First-principles data

At the PET-OMat-S (machine-learned potential) level, Nb$_4$Ta$_3$ (I4/mmm) (+0.75% (110) biaxial strain) shows a lowest zone-centre optic mode frequency (negative when imaginary) of 26.72 cm^-1. At the PBEsol level, Cd5ZnSe6 (P3m1) shows a lowest zone-centre optic mode frequency (negative when imaginary) of 21.68 cm^-1, a lattice thermal conductivity (κ$_{xx}$ + κ$_{yy}$ + κ$_{zz}$)/3 at room temperature of 4.703 W/m·K, an in-plane (⊥ c) lattice thermal conductivity at room temperature of 4.748 W/m·K and an average lattice thermal conductivity of the isotopically pure crystal at room temperature of 4.787 W/m·K. According to r²SCAN, Lu$_2$Ba$_3$O$_7$ (I4/mmm) (-1% (110) biaxial strain) has a lowest zone-centre optic mode frequency (negative when imaginary) of 58.51 cm^-1. At the HSE06 level, Ga$_2$In$_2$AsSbP$_2$ (Pm) (pressurized to 1 GPa) shows a lowest zone-centre optic mode frequency (negative when imaginary) of 48.38 cm^-1. According to PBEsol, GaSnTlF$_6$ (P3) has a lowest zone-centre optic mode frequency (negative when imaginary) of 50.53 cm^-1, an average high-frequency dielectric constant of 2.931, an isotropically averaged refractive index n(λ → ∞) of 1.712 and a birefringence (n$_e$ − n$_o$) of -0.079. At the r²SCAN level, ZrNbAl4 (F-43m) shows a lowest zone-centre optic mode frequency (negative when imaginary) of 153.6 cm^-1. According to MACE-MPA-0 (machine-learned potential), MgSrO$_2$ (P3$_1$21) has a lowest zone-centre optic mode frequency (negative when imaginary) of 52.66 cm^-1. According to PBEsol, In2O3 (C2/m) (on the lattice of Sc2O3) has a lowest zone-centre optic mode frequency (negative when imaginary) of 82.57 cm^-1, an average high-frequency dielectric constant of 4.950 and an isotropically averaged refractive index n(λ → ∞) of 2.225. In the lab, unstrained In2O3 (Ia-3) shows an electronic permittivity of 4.5 and a refractive index of 2.1. According to PET-OMat-S+D3(BJ) (machine-learned potential), OF$_2$ (I4$_1$/amd) (pressurized to 1 GPa) has a lowest zone-centre optic mode frequency (negative when imaginary) of -27.36 cm^-1. At the r²SCAN level, CuCoIrTa (F$\bar{4}$3m) shows a lowest zone-centre optic mode frequency (negative when imaginary) of 172.8 cm^-1. At the MACE-MPA-0 (machine-learned potential) level, GaCuNiPd (I$\bar{4}$m2) shows a lowest zone-centre optic mode frequency (negative when imaginary) of 118.0 cm^-1. At the PBEsol level, Ga$_2$B$_4$As$_3$Sb$_3$ (P3m1) (+2% (0001) biaxial strain) shows a lowest zone-centre optic mode frequency (negative when imaginary) of 47.56 cm^-1. According to r²SCAN, delafossite AlCuO$_2$ (R$\bar{3}$m) (-2% (11$\bar{2}$0) biaxial strain) has a lowest zone-centre optic mode frequency (negative when imaginary) of 149.1 cm^-1, a lattice thermal conductivity (κ$_{xx}$ + κ$_{yy}$ + κ$_{zz}$)/3 at room temperature of 73.29 W/m·K, an in-plane (⊥ c) lattice thermal conductivity at room temperature of 66.83 W/m·K, a phonon thermal conductivity along the c-axis at room temperature of 86.22 W/m·K and an average lattice thermal conductivity of the isotopically pure crystal at room temperature of 74.64 W/m·K. Measurements on unstrained AlCuO2 (delafossite, R-3m) find a thermal conductivity of 3.5 W/(m K) (298 K, bulk material) and a thermal conductivity of 3.5 W/(m K) (298 K). According to PBEsol, InGa4PAs4 (Imm2) has a lowest zone-centre optic mode frequency (negative when imaginary) of 47.69 cm^-1. According to PBEsol, Al$_5$N$_2$P$_3$ (R3m) (-2.4% strain along [11$\bar{2}$0], no Poisson relaxation) has a lowest zone-centre optic mode frequency (negative when imaginary) of 65.20 cm^-1. According to PET-OMAD-S (machine-learned potential), Au$_2$Ti$_3$Ta (Amm2) has a lowest zone-centre optic mode frequency (negative when imaginary) of 62.81 cm^-1. At the r2SCAN+rVV10 level, h-BN (P6$_3$/mmc) (shear strain of +3% between the [11$\bar{2}$0] and [1$\bar{1}$00] directions) shows a lowest zone-centre optic mode frequency (negative when imaginary) of 50.34 cm^-1. According to PBEsol, ZnTiSi (Cmcm) has a lowest zone-centre optic mode frequency (negative when imaginary) of 89.67 cm^-1, an electron-phonon coupling constant λ of 0.540 and a conduction-electron mean free path at room temperature of 3.462 nm. At the PBEsol level, Ge$_2$STe (Cm) (-1% (001) biaxial strain) shows a lowest zone-centre optic mode frequency (negative when imaginary) of 64.14 cm^-1, a lattice thermal conductivity (κ$_{xx}$ + κ$_{yy}$ + κ$_{zz}$)/3 at room temperature of 1.654 W/m·K and an average lattice thermal conductivity of the isotopically pure crystal at room temperature of 1.667 W/m·K. According to MACE-MPA-0 (machine-learned potential), AlCuAuZr (F$\bar{4}$3m) (keeping the ZrNiCuAl lattice) has a lowest zone-centre optic mode frequency (negative when imaginary) of 136.8 cm^-1. According to PBEsol, IrW$_7$ (C2/m) has a lowest zone-centre optic mode frequency (negative when imaginary) of 47.06 cm^-1, an electron-phonon coupling constant λ of 0.718 and a conduction-electron mean free path at room temperature of 3.831 nm. At the r²SCAN level, Sn$_2$RbCsO$_3$ (R$\bar{3}$m) ((10$\bar{1}$0) plane strained biaxially by -2.4%, remaining dimensions unchanged) shows a lowest zone-centre optic mode frequency (negative when imaginary) of 54.92 cm^-1. At the r²SCAN level, CrB-type ZrSi (under uniaxial strain of +2.4% in the [010] direction) shows a lowest zone-centre optic mode frequency (negative when imaginary) of 158.9 cm^-1. According to r²SCAN, Ba2MnZn2As2O2 (I4/mmm) (+1% biaxial strain in the (001) plane) has a lowest zone-centre optic mode frequency (negative when imaginary) of 60.11 cm^-1.